DFT results

At the r2SCAN+U+rVV10 level, CoMoF7 (P-3) shows a largest atomic moment of 2.65 μB and a magnetisation of 0.00 T.
At the r²SCAN level, La5Ge3 (P63/mcm) (remark: the magnetic order is undecided) shows a largest atomic moment of 0.14 μB, a magnetisation of 0.06 T and a size of the spin polarisation at Fermi level of 26 %.
At the r²SCAN level, Mn$_2$Co$_3$Si (Cmmm, no. 65) shows a largest atomic moment of 3.29 μB, a magnetisation of 1.59 T, a size of the spin polarisation at Fermi level of 72 % and a lead of parallel spins over the best other order of 41 meV per magnetic atom.
At the r²SCAN level, Gd$_5$C$_2$Cl$_9$ (P2$_1$/c, no. 14) (remark: the magnetic order is undecided) shows a largest atomic moment of 6.95 μB, a magnetisation of 0.19 T and a lead of parallel spins over the best other order of -4 meV per magnetic atom.
At the r²SCAN level, Ca$_3$ScTiO$_6$ (R-3c, no. 167) shows a largest atomic moment of 0.39 μB, a magnetisation of 0.00 T and a lead of parallel spins over the best other order of -62 meV per magnetic atom.
According to r²SCAN, Mn$_8$Si$_2$B$_3$ (Pmmn, no. 59) (remark: the magnetic order is undecided) has a largest atomic moment of 3.16 μB, a magnetisation of 0.00 T, a size of the spin polarisation at Fermi level of 0.00 % and a lead of parallel spins over the best other order of -3 meV per magnetic atom.
At the r²SCAN level, TiTa2AgZnSn2Ge (P4/m) shows a largest atomic moment of 0.45 μB, a magnetisation of 0.00 T, a size of the spin polarisation at Fermi level of 0.00 % and a lead of parallel spins over the best other order of -14 meV per magnetic atom.
According to r²SCAN, TaCu$_3$Po$_4$ (P3m1, no. 156) (remark: the magnetic order is undecided) has a largest atomic moment of 0.29 μB, a magnetisation of 0.02 T, a size of the spin polarisation at Fermi level of 18 % and a lead of parallel spins over the best other order of 0.0 meV per magnetic atom.
At the r²SCAN level, Ba$_3$NiO$_5$ (I4/mcm, no. 140) shows a largest atomic moment of 1.93 μB, a magnetisation of 0.30 T, a size of the spin polarisation at Fermi level of 100 % and a lead of parallel spins over the best other order of 7 meV per magnetic atom.
At the r²SCAN level, Co$_7$Pd$_{24}$As (Pm-3m, no. 221) shows a largest atomic moment of 2.33 μB, a magnetisation of 0.56 T, a size of the spin polarisation at Fermi level of 53 % and a lead of parallel spins over the best other order of 13 meV per magnetic atom.
At the r²SCAN level, NiSc$_4$N$_3$ (P4/nmm, no. 129) (remark: the magnetic order is undecided) shows a largest atomic moment of 0.18 μB, a magnetisation of 0.05 T, a size of the spin polarisation at Fermi level of 7 % and a lead of parallel spins over the best other order of 0.0 meV per magnetic atom.
According to r²SCAN, NdTi$_5$Sb (R3m, no. 160) (remark: 4f moments left out) has a largest atomic moment of 0.99 μB, a magnetisation of 0.02 T and a size of the spin polarisation at Fermi level of 4 %.